* LaYGeS (space group #160): r2SCAN+rVV10 plasma frequency 2.04 eV, rms Fermi velocity 4.48 ×10⁵ m/s, resistivity times mean free path 56.0 ×10⁻¹⁶ Ω m², lowest plasma frequency 1.76 eV, highest plasma frequency 2.17 eV, resistivity times mean free path along best axis 49.4 ×10⁻¹⁶ Ω m²
* ThIn3 (space group #221): r2SCAN meta-GGA electrons per atom (filled shells, Th 6d) 3.1, band centre from the Fermi level (filled shells, Th 6d) -2.42 eV, electrons per atom (filled shells, Th 5f) 0.4, band centre from the Fermi level (filled shells, Th 5f) -1.05 eV, electrons per atom (filled shells, In 5s) 1.1, band centre from the Fermi level (filled shells, In 5s) -5.34 eV
* Ta5Ga2C3 (space group #166): r2SCAN meta-GGA reflectance (450 nm) 53 %, reflectance (550 nm) 56 %, reflectance (633 nm) 55 %, reflectance (650 nm) 55 %
* P63/mmc Tm(0001)/P-3m1 La2O2S(0001): r2SCAN+rVV10 shortest distance across 2.20 Å, interface dipole 1.54 eV
* La2MgInN (space group #123): r2SCAN meta-GGA formation energy -0.87 eV per atom
* K4BaU3O12 (space group Im-3m), holes: r2SCAN + SOC Seebeck coefficient at 600 K (doping 1e+18 per cm³) 671 μV/K, Seebeck coefficient at 600 K (doping 1e+19 per cm³) 473 μV/K, Seebeck coefficient at 600 K (doping 1e+20 per cm³) 278 μV/K, Seebeck coefficient at 600 K (doping 1e+21 per cm³) 105 μV/K
* CaNi2Sb2 (space group C2/m): r2SCAN meta-GGA colour CIELAB (L*) 72, colour CIELAB (a*) 6, colour CIELAB (b*) 11, colour CIELAB (C*) 13
* ZnScRhO4 (space group #74), temperature: 600 K: r2SCAN meta-GGA lattice thermal conductivity (a) 12 W/(m K), lattice thermal conductivity (b) 11 W/(m K), lattice thermal conductivity (c) 9.4 W/(m K)